{"formula": "C10H8N2O4S", "sg": "P-1", "xc": "r2SCAN+rVV10", "valence-band hole effective mass at an angle of 8° to the reciprocal axis a* [m_e]": 2.5, "effective mass of holes at 4° to the b-axis [m_e]": 5.5, "hole effective mass at 4 degrees from the direction perpendicular to the ab plane [m_e]": 42}
{"formula": "KCo(SO4)2", "sg": "P-1", "xc": "r2SCAN+U", "valence-band hole effective mass at an angle of 29° to the reciprocal axis a* [m_e]": 4.6, "hole mass mh at 11 degrees from [1−1−1] [m_e]": 6.4, "effective mass of holes at 8° to the b-axis [m_e]": 8.9}
{"formula": "SrPt(PO4)2", "sg": "C2/m", "xc": "r²SCAN", "b-axis hole effective mass [m_e]": 1.9, "hole effective mass along the a axis [m_e]": 3.4}
{"formula": "Ba3Pa2As2O5", "sg": "I4/mmm", "xc": "r²SCAN", "effective mass of holes in the a–b plane [m_e]": 0.39}
{"formula": "MgPtSc2O6", "sg": "R-3", "xc": "r²SCAN", "effective mass of holes in the a–b plane [m_e]": 2.1, "mh* along c [m_e]": 1.8}
{"formula": "RaCaBr4", "sg": "P2/c", "xc": "r2SCAN+rVV10", "hole mass mh at 8 degrees from [101] [m_e]": 2.1, "hole mass mh at 10 degrees from [10−1] [m_e]": 3.2}
{"formula": "SiSeS", "sg": "Ima2", "xc": "r2SCAN+rVV10", "hole effective mass along the a axis [m_e]": 1.2, "b-axis hole effective mass [m_e]": 1.8, "mh* along c [m_e]": 7.0}
{"formula": "cobalt pyroarsenate (Co2As2O7)", "sg": "Cm", "xc": "r2SCAN+U", "hole effective mass at 2 degrees from the direction perpendicular to the ab plane [m_e]": 9.7, "b-axis hole effective mass [m_e]": 20, "m* of holes at 2° from the a-axis [m_e]": 26}
{"formula": "Na4OI2", "sg": "I4/mmm", "xc": "r²SCAN", "effective mass of holes in the a–b plane [m_e]": 4.8, "mh* along c [m_e]": 26}
{"formula": "TlMgBr2Cl", "sg": "P4/mmm", "xc": "r2SCAN+rVV10", "effective mass of holes in the a–b plane [m_e]": 0.87, "mh* along c [m_e]": 6.0}
{"formula": "TlMnIn2O6", "sg": "P1", "xc": "r2SCAN+U", "hole mass mh at 25 degrees from [1−1−1] [m_e]": 2.0, "effective mass of holes at 10° to the ac-plane normal [m_e]": 7.3, "m* of holes at 5° from the a-axis [m_e]": 8.2}
{"formula": "ScPaTe4", "sg": "C2/m", "xc": "r2SCAN+rVV10", "m* of holes at 17° from the a-axis [m_e]": 0.38, "b-axis hole effective mass [m_e]": 0.69, "hole effective mass at 17 degrees from the direction perpendicular to the ab plane [m_e]": 5.3}
{"formula": "LiU3O8", "sg": "Amm2", "xc": "r2SCAN+U", "mh* along c [m_e]": 7.4}
{"formula": "Fe2InI8", "sg": "Cm", "xc": "r2SCAN+U+rVV10", "b-axis hole effective mass [m_e]": 0.62, "hole effective mass along the a axis [m_e]": 7.4}
{"formula": "LiZn2InTe4", "sg": "I-42m", "xc": "r2SCAN+rVV10", "effective mass of holes in the a–b plane [m_e]": 0.59, "mh* along c [m_e]": 0.61}
{"formula": "SmInSnBr6", "sg": "P312", "xc": "r2SCAN+rVV10", "effective mass of holes in the a–b plane [m_e]": 0.93, "mh* along c [m_e]": 2.6}
{"formula": "LaCoTeO6", "sg": "P312", "xc": "r2SCAN+U", "effective mass of holes in the a–b plane [m_e]": 5.2, "mh* along c [m_e]": 3.7}
{"formula": "C11H14BrNO2", "sg": "P-1", "xc": "r2SCAN+rVV10", "hole mass mh at 18 degrees from [1−1−1] [m_e]": 3.3, "hole mass mh at 15 degrees from [1−11] [m_e]": 8.5, "hole mass mh at 9 degrees from [110] [m_e]": 30}
{"formula": "RbOsOCl4", "sg": "C2/m", "xc": "r2SCAN+rVV10", "b-axis hole effective mass [m_e]": 0.33, "m* of holes at 3° from the a-axis [m_e]": 11}
{"formula": "Sr2YAsO6", "sg": "R-3", "xc": "r²SCAN", "effective mass of holes in the a–b plane [m_e]": 2.6, "mh* along c [m_e]": 2.7}
{"formula": "C10H13CuN3O6", "sg": "P-1", "xc": "r2SCAN+rVV10", "valence-band hole effective mass at an angle of 14° to the reciprocal axis a* [m_e]": 23}
{"formula": "Fe2ScF9", "sg": "P-3m1", "xc": "r2SCAN+U", "effective mass of holes in the a–b plane [m_e]": 2.9, "mh* along c [m_e]": 3.0}